First-principles data

- Ca-Pd-Ni-Zn compound Ca₂PdNiZn [Imm2, No. 44], at 10 GPa: HSE12 cell volume per atom 18 A^3/atom
- Rb₂LiNpCl₆ (rubidium lithium neptunium chloride) [Fm3̄m, No. 225]: HSE06 hybrid DFT calculated band gap E_g 3.7 eV